DFT results

Compound & Symmetry & Method & Result \\
\hline
BaAg4As2 & P42/mnm & PET-MAD-S 1.6 (machine-learned potential) & conventional cell volume (Z = 2) 302.7 Å³ \\
orthorhombic In$_{3}$GaSbAs$_{3}$ & Amm2 & r²SCAN & conventional cell volume 457.1 Å³; number of formula units Z 2 \\
rhombohedral Ti$_{4}$MoC$_{5}$ & R$\bar{3}$m & PET-OMat-S (machine-learned potential) & conventional cell volume (hexagonal axes) 306.2 Å³; number of atoms in the cell 30 \\
Mg4Ag3Ge & R-3m & PET-MAD-S 1.6 (machine-learned potential) & conventional cell volume (hexagonal axes) 432.5 Å³; number of atoms in the cell 24 \\
Nb2Ir3Co3 & P-4m2 & MACE-MPA-0 (machine-learned potential) & conventional cell volume (Z = 1) 110.5 Å³ \\
hexagonal WSe$_{2}$ & P6$_{3}$mc & r²SCAN+rVV10 & conventional cell volume (Z = 4) 250.3 Å³ \\
HfSiO4 & P2 & PET-OMAD-S (machine-learned potential) & conventional cell volume (18 atoms) 333.4 Å³; volume per atom 18.52 Å³ \\
tetragonal CoGe$_{2}$ & I4/mcm & r²SCAN & conventional cell volume 163.9 Å³; number of formula units Z 4; volume per atom 13.66 Å³ \\
Ca3Y2ScPt6 & C2 & HSE06 & conventional cell volume 525.2 Å³; number of formula units Z 2 \\
tetragonal Na$_{5}$CuN$_{2}$ & I4/mmm & r²SCAN & conventional cell volume 367.6 Å³; number of atoms in the cell 16 \\
tetragonal Si$_{3}$GeSn$_{2}$ & I$\bar{4}$m2 & GFN1-xTB (tight binding) & conventional cell volume 308.9 Å³; number of formula units Z 2 \\
CsLiSnBr2Cl4 & C2 & MACE-MPA-0+D3(BJ) (machine-learned potential) & conventional cell volume (18 atoms) 595.4 Å³ \\
cubic Ra$_{2}$HgGe & Fm$\bar{3}$m & r²SCAN+rVV10 & conventional cell volume (16 atoms) 580.2 Å³ \\
hexagonal RbVF$_{3}$ & P6$_{3}$/mmc & PBE & conventional cell volume (10 atoms) 171.1 Å³; volume per atom 17.11 Å³ \\
tetragonal Y$_{2}$NiPt$_{4}$Ga$_{3}$ & P$\bar{4}$m2 & r²SCAN & conventional cell volume 177.9 Å³; number of atoms in the cell 10 \\
Hg8Bi & I4/mmm & r²SCAN & conventional cell volume (Z = 2) 477.9 Å³ \\